Computed values

r²SCAN run on Sr3Mg4Ge4 in Immm, orthorhombic finished: N_4d(EF) of Sr in states/(eV·Sr atom) = 0.14, N_4s(EF) of Ge in states/(eV·Ge atom) = 0.012, N_4p(EF) of Ge in states/(eV·Ge atom) = 0.11
r²SCAN run on Mn11Pd21 in P4/mmm, tetragonal finished: N_3d(EF) of Mn in states/(eV·Mn atom) = 0.18, N_4d(EF) of Pd in states/(eV·Pd atom) = 0.38
r²SCAN run on Ce2TaWN6 in P21/c finished: N_5d(EF) of Ce in states/(eV·Ce atom) = 0.038, N_4f(EF) of Ce in states/(eV·Ce atom) = 1.36, N_5d(EF) of Ta in states/(eV·Ta atom) = 0.23, N_5d(EF) of W in states/(eV·W atom) = 0.38, N_2p(EF) of N in states/(eV·N atom) = 0.050
r²SCAN run on YAuIn2 in Cmcm, orthorhombic finished: N_4d(EF) of Y in states/(eV·Y atom) = 0.75, N_5d(EF) of Au in states/(eV·Au atom) = 0.12, N_5s(EF) of In in states/(eV·In atom) = 0.082, N_5p(EF) of In in states/(eV·In atom) = 0.23